Q: What does DFT (r2SCAN) give for the (102) facet of BaIrB2 (barium iridium boride) (space group Amm2)?
A: The surface energy per unit area is 0.96 J/m2.

Task: estimate the DFT (r2SCAN) result for a (110)-oriented intermetallic PtGa surface (space group Pm-3m).
Answer: surface energy per unit area 0.69 J/m2

Q: What does EAM (force field) give for the (100) surface of W4Mo (space group C2/m) (12.9 Å film)?
A: The surface energy per unit area is 3.10 J/m2.

Q: What does r2SCAN+rVV10 give for the (001) facet of YOs2Si2 (yttrium osmium silicide) (space group I4/mmm)?
A: The surface energy per unit area is 1.96 J/m2.

Q: What does DFT (r2SCAN) give for the (110) facet of ScNiSi2 (scandium nickel silicide) (space group Cmcm) (no spin)?
A: The surface energy per unit area is 1.55 J/m2.

Task: estimate the DFT (r2SCAN) result for a (110)-oriented intermetallic HfZr2 surface (space group C2/m).
Answer: surface energy per unit area 1.88 J/m2

Task: estimate the DFT (r2SCAN) result for the (10-11) surface of TmPtP (space group P-6m2).
Answer: surface energy per unit area 1.24 J/m2

Q: What does DFT (PBE) give for a (10-10)-oriented kagome FeGe surface (14.3 Å film)?
A: The surface energy per unit area is 1.45 J/m2.

Task: estimate the r2SCAN+rVV10 result for a (11-21)-oriented intermetallic YRh5 surface (space group P6/mmm).
Answer: surface energy per unit area 2.23 J/m2

Q: What does DFT (PBEsol) give for a (11-20)-oriented eta-Hf3N2 surface (9.6 Å film)?
A: The surface energy per unit area is 2.67 J/m2.

Task: estimate the r2SCAN+rVV10 result for a (10-17)-oriented ilmenite-type NaMgCl3 surface.
Answer: surface energy per unit area 0.32 J/m2

Q: What does PBE+U give for a (10-10)-oriented wurtzite ZnO surface (5.6 Å film) (remark: doubtful: it includes the strain energy of another functional's geometry)?
A: The surface energy per unit area is 0.86 J/m2.

Task: estimate the r2SCAN+rVV10 result for the (112) facet of Th2PtSnGe2 (thorium platinum tin germanide) (space group Imm2).
Answer: surface energy per unit area 0.99 J/m2

Q: What does DFT (r2SCAN) give for a (100)-oriented intermetallic WMo3 surface (space group C2/m) (13.3 Å film)?
A: The surface energy per unit area is 3.12 J/m2.

Q: What does rev-vdW-DF2 give for a (110)-oriented SnSiC2 surface (space group I-42d) (8.4 Å film) (remark: doubtful: it includes the strain energy of another functional's geometry)?
A: The surface energy per unit area is 2.59 J/m2.

As measured, SrF2 (fluorite, Fm-3m) has a surface energy of 0.26 J/m² (controlled cleavage).
Q: What does PET-MAD-S 1.6 (machine-learned potential) give for the (311) surface of cubic SrF2 (space group Fm-3m) (10.4 Å film)?
A: The surface energy per unit area is 1.02 J/m2.

Task: estimate the r2SCAN+rVV10 result for the (10-14) facet of TiMoN2 (titanium molybdenum nitride) (space group R-3m).
Answer: surface energy per unit area 1.35 J/m2

Task: estimate the DFT (LDA) result for the (100) facet of ZrTaIr2Si2 (zirconium tantalum iridium silicide) (space group Pmn21) (3.9 Å film) (remark: doubtful: it includes the strain energy of another functional's geometry).
Answer: surface energy per unit area 2.90 J/m2

Q: What does r2SCAN+rVV10 give for the (111) surface of Pd3H4 (space group Fm-3m)?
A: The surface energy per unit area is 0.99 J/m2.

Q: What does DFT (PBE) give for a (010)-oriented intermetallic WMo4 surface (space group Fmmm) (4.4 Å film) (remark: doubtful: it includes the strain energy of another functional's geometry)?
A: The surface energy per unit area is 2.80 J/m2.

Q: What does DFT (r2SCAN) give for the (100) surface of LiScF4 (space group I41/a)?
A: The surface energy per unit area is 0.61 J/m2.

Task: estimate the DFT (r2SCAN) result for the (11-20) surface of EuZn2PAs (space group P3m1) (8.2 Å film) (remark: doubtful: it includes the strain energy of another functional's geometry).
Answer: surface energy per unit area 0.77 J/m2

Q: What does DFT (PBEsol) give for a (100)-oriented intermetallic Cu2MnSn surface (space group Ama2) (8.5 Å film) (remark: not the ground state)?
A: The surface energy per unit area is 1.18 J/m2.

Task: estimate the DFT (r2SCAN) result for a (11-23)-oriented W2CO2 surface (space group P-6m2).
Answer: surface energy per unit area 3.08 J/m2